Computed values

compound & space group & functional & result \\
\hline
Ag$_{3}$ScAs$_{2}$O$_{8}$ & C2/m & HSE06 & unit cell volume 379.6 Å³; number of formula units Z 2; volume per atom 13.56 Å³ \\
NbCuO$_{3}$ & R3c & r²SCAN & unit cell volume (hexagonal axes, 30 atoms) 333.0 Å³ \\
lithium boronitride & I4$_{1}$/amd & r²SCAN & unit cell volume (Z = 8) 443.0 Å³ \\
Ti$_{3}$Sc$_{3}$N$_{5}$ & Cm & r²SCAN & unit cell volume (Z = 2) 249.7 Å³ \\
ilmenite-type lithium metaniobate & R$\bar{3}$ & optB88-vdW & unit cell volume (hexagonal axes) 340.9 Å³; number of atoms in the cell 30 \\
Cd$_{2}$SBr$_{2}$ & R$\bar{3}$m & HSE06+D3 & unit cell volume (hexagonal axes) 363.9 Å³; number of formula units Z 3 \\
Pt$_{2}$RbS$_{3}$ & R$\bar{3}$m & HSE06 & unit cell volume (hexagonal axes) 887.3 Å³; number of formula units Z 6 \\
Pd$_{3}$Ru$_{2}$Sb$_{5}$ & Pnma & r2SCAN+rVV10 & unit cell volume (40 atoms) 770.4 Å³ \\
Hf$_{2}$SrBaO$_{6}$ & P4/mmm & PBE & unit cell volume 145.0 Å³; number of formula units Z 1 \\
TiSiC$_{2}$ & P6$_{3}$mc & PBEsol & unit cell volume 92.58 Å³; number of atoms in the cell 8 \\
WTe2 & Pa-3 & PET-OMat-S (machine-learned potential) & unit cell volume (Z = 4) 303.7 Å³; volume per atom 25.31 Å³ \\
Rb$_{3}$ClBr$_{2}$ & P$\bar{3}$m1 & PBEsol & unit cell volume 229.9 Å³; number of atoms in the cell 6 \\
Zn8S7Se & P3m1 & MACE-MPA-0 (machine-learned potential) & unit cell volume 330.3 Å³; number of atoms in the cell 16; volume per atom 20.64 Å³ \\
Sr2PdGa & R3m & r2SCAN+rVV10 & unit cell volume (hexagonal axes, Z = 3) 399.5 Å³ \\
MgTiAuIn & P4mm & r²SCAN & unit cell volume (4 atoms) 76.24 Å³ \\
ZrScP$_{2}$ & P4/mmm & r²SCAN & unit cell volume (4 atoms) 74.41 Å³; volume per atom 18.60 Å³ \\
YAgSSe & R3m & PBEsol & unit cell volume (hexagonal axes, Z = 3) 258.7 Å³ \\
Pb$_{3}$Sn$_{3}$STe$_{5}$ & Cm & PET-MAD-S 1.6 (machine-learned potential) & unit cell volume (Z = 2) 791.9 Å³ \\
CuPbO$_{2}$ & P4/nmm & rev-vdW-DF2 & unit cell volume 127.3 Å³; number of atoms in the cell 8 \\
AuYGe & P6$_{3}$mc & MS2 & unit cell volume 122.7 Å³; number of formula units Z 2 \\
PbGe$_{3}$C$_{2}$ & P3m1 & SG4 & unit cell volume (6 atoms) 105.1 Å³; volume per atom 17.51 Å³ \\
VBa$_{2}$N$_{3}$ & Cmce & r²SCAN & unit cell volume 885.6 Å³; number of atoms in the cell 48 \\
PbRuO3 & P21/m & r2SCAN+D3(BJ) & unit cell volume 130.7 Å³; number of formula units Z 2; volume per atom 13.07 Å³ \\
15R-zinc monosulfide & R3m & HSE06 & unit cell volume (hexagonal axes, 30 atoms) 599.4 Å³; volume per atom 19.98 Å³ \\
C14 Be$_{2}$V & - & r²SCAN & unit cell volume 116.2 Å³; number of formula units Z 4 \\
Mo3PtSe8 & R-3 & r²SCAN & unit cell volume (hexagonal axes, 36 atoms) 719.9 Å³ \\
LaMgNO & Pca2$_{1}$ & r2SCAN+D3(BJ)-ATM & unit cell volume 248.7 Å³; number of formula units Z 4 \\
Zn$_{17}$TiHf & R3m & r²SCAN & unit cell volume (hexagonal axes, 57 atoms) 827.6 Å³; volume per atom 14.52 Å³ \\
Ge3O4 & Pbam & PBEsol & unit cell volume 180.4 Å³; number of atoms in the cell 14 \\
Lu4SeSI4 & R-3m & r2SCAN+D4 & unit cell volume (hexagonal axes, 30 atoms) 870.9 Å³; volume per atom 29.03 Å³ \\
rock-salt indium mononitride & Fm$\bar{3}$m & AM05 & unit cell volume 100.3 Å³; number of atoms in the cell 8 \\
Zr$_{2}$S & Cmcm & r²SCAN & unit cell volume (Z = 4) 245.1 Å³; volume per atom 20.43 Å³ \\